ZnLiSbO$_{4}$ (Imma, No. 74) was studied in r²SCAN+rVV10, where its volume of the conventional unit cell equals 303.8 Å³ and its number of formula units Z equals 4.
Within PBEsol, TiNb$_{3}$Ta$_{2}$C$_{6}$ (Pm, No. 6) is found to have a unit cell volume of 129.9 Å³ and a number of formula units Z of 1.
SnZnHfSc (P4mm, No. 99) was studied in r2SCAN, where its cell volume (4 atoms) equals 80.16 Å³ and its volume per atom equals 20.04 Å³.
Ni$_{7}$Rh (Fm-3m, No. 225) was studied in PET-OMat-S (machine-learned potential), where its unit-cell volume equals 361.1 Å³ and its number of atoms in the cell equals 32.